DFT results

Task: estimate the r2SCAN with HSE06 band edges result for the tantalum vacancy in O26 Si4 Sr3 Ta6 (No. 189) (remark: further charges may be stable).
Answer: unpaired electron count at charge +3 2, unpaired electron count at charge +2 1, unpaired electron count at charge 0 1 and unpaired electron count at charge -5 0.00

Q: What does r2SCAN meta-GGA give for quadruple perovskite CaCu3Mn4O12?
A: The formation energy is -1.81 eV atom⁻¹.

Q: What does r2SCAN meta-GGA give for Ga1 Ir1 V1 (No. 189)?
A: The d ln μ/d ln V of the magnetic moment μ is 6.40 and the bulk modulus B is 205 GPa.

Q: What does r2SCAN+rVV10 with HSE06 band edges give for Fm-3m ZrN(100) on Pmc21 AlGaN2(010) [wurtzite (10-10)] (remark: this method failed a lab check: a barrier's change between two metals on one substrate)?
A: The n-type SBH is 1.84 eV and the p-type SBH is 2.55 eV.

Q: What does r2SCAN meta-GGA give for As2 Co1 Y6 (No. 44)?
A: The ρλ along the worst axis is 85.3 ×10⁻¹⁶ Ω m² and the spin polarization P of the electric current is 32 %.

Q: What does r2SCAN meta-GGA give for Ca3 Cl2 O4 Si1 (No. 14)?
A: The formation energy is -3.16 eV atom⁻¹.

Task: estimate the r2SCAN+rVV10 with HSE06 band edges result for carbon at the antimony position in Al1 In2 Sb3 (No. 119) (4f (0, 0.5, 0.58), growth limit minimizing the defect's ΔHf).
Answer: formation energy (EF = Eg/2) 2.54 eV

Q: What does r2SCAN meta-GGA give for Ga1 Ge3 La2 (No. 25)?
A: The 450 nm reflectance is 46 %, the 550 nm reflectance is 55 %, the 633 nm reflectance is 61 % and the 650 nm reflectance is 62 %.